We ran hybrid DFT (HSE06) on Si₃AsN₃ (space group P6₃mc) and found that its unit cell volume is 186.6 Å³ and its number of formula units Z is 2.
We ran DFT (r2SCAN) on NbRh (space group P4/mmm) and found that its unit-cell volume is 31.27 Å³ and its number of formula units Z is 1.
We ran PBE+U on Co2InAsO6 (space group R3) and found that its volume of the unit cell (hexagonal axes, 30 atoms) is 327.6 Å³ and its volume per atom is 10.92 Å³.
When Ga₃AlP₂NAs (space group Pm) is calculated with DFT (r2SCAN), the cell volume (8 atoms) is 147.1 Å³.
When SrMoF₆ (space group Fm3̄m) is calculated with MS-B86bl, the unit cell volume (32 atoms) is 696.1 Å³.
When La₂Co₃Ir₃Rh₄ (space group Imm2) is calculated with DFT-PBEsol, the volume of the conventional unit cell is 386.7 Å³ and the number of formula units Z is 2.
We ran DFT (r2SCAN) on chalcopyrite-type ZnGeP₂ and found that its conventional cell volume is 318.2 Å³, its number of atoms in the cell is 16 and its volume per atom is 19.89 Å³.
We ran r2SCAN+rVV10 on Ba₃SnI₈ (space group C222) and found that its cell volume is 1258 Å³ and its number of atoms in the cell is 24.
We ran DFT-PBEsol on TlInTeS₄ (space group I4̄) and found that its unit-cell volume (14 atoms) is 363.9 Å³ and its volume per atom is 25.99 Å³.
We ran DFT (r2SCAN) on Ni₂AgS₄ (space group Fd3̄m) and found that its unit cell volume is 945.5 Å³ and its number of atoms in the cell is 56.
When Zr3HfSi4 (space group Pm) is calculated with r2SCAN+SOC, the volume of the conventional unit cell (8 atoms) is 139.7 Å³.
When trirutile MgTa₂O₆ is calculated with revPBE+D3, the unit-cell volume (Z = 2) is 207.2 Å³.
When LiBeBi (space group P63mc) is calculated with DFT-PBEsol, the unit-cell volume is 108.2 Å³ and the number of formula units Z is 2.
We ran PET-OMat-S (machine-learned potential) on InAl₃Sb₃As (space group P3m1) and found that its unit cell volume (8 atoms) is 239.6 Å³.
When La₃P₂ (space group C2/m) is calculated with DFT (r2SCAN), the unit cell volume (Z = 2) is 324.1 Å³ and the volume per atom is 32.41 Å³.
When Zn3S2Te (space group Imm2) is calculated with SevenNet-0 (machine-learned potential), the volume of the conventional unit cell is 277.3 Å³, the number of atoms in the cell is 12 and the volume per atom is 23.11 Å³.
We ran r2SCAN+D3(BJ) on ZrTiP2O (space group C2/m) and found that its cell volume V is 340.5 Å³, its number of formula units Z is 4 and its volume per atom is 17.03 Å³.
When Sr-åkermanite (Sr₂MgSi₂O₇) is calculated with DFT (r2SCAN), the volume of the unit cell (Z = 2) is 331.0 Å³.
We ran PET-OMat-S (machine-learned potential) on HfTiSi₄ (space group F222) and found that its unit cell volume is 366.5 Å³, its number of formula units Z is 4 and its volume per atom is 15.27 Å³.
When Nb5Ta4Co (space group P4/mmm) is calculated with SevenNet-l3i5 (machine-learned potential), the conventional cell volume (Z = 1) is 175.7 Å³ and the volume per atom is 17.57 Å³.
When anti-CdI2-type Ti2O (space group P-3m1) is calculated with DFT (LDA), the conventional cell volume (Z = 1) is 34.87 Å³ and the volume per atom is 11.62 Å³.
We ran r2SCAN+SOC on Pt₃Cd₂Cu (space group P3̄m1) and found that its cell volume is 95.28 Å³ and its number of atoms in the cell is 6.
We ran BLYP on NbRh₇ (space group Fm3̄m) and found that its volume of the conventional unit cell is 486.8 Å³, its number of atoms in the cell is 32 and its volume per atom is 15.21 Å³.
We ran DFT (r2SCAN) on Hf3SnO8 (space group P-43m) (remark: doubtful: two programs disagree under PBEsol) and found that its unit cell volume (12 atoms) is 131.2 Å³.